Simulation summary

Compound, Space group, Theory, Result
AlCo₂Si₂, "P3̄m1, No. 164", PBEsol, minimum optical phonon frequency ω_min at the Γ point (imaginary modes negative) 215.2 cm⁻¹; mean coefficient of linear thermal expansion at T = 300 K 9.109 ppm/K; basal-plane linear expansion coefficient α_⊥ at 300 K 11.84 ppm/K; α_c at 300 K 3.651 ppm/K; Grüneisen constant γ at 300 K 1.770; C_p(300 K) 108.80 J/(mol K)
LaCo2B2, I4/mmm, PBEsol+DMFT, electronic specific heat coefficient C_el/T 5.910 mJ/(mol K²)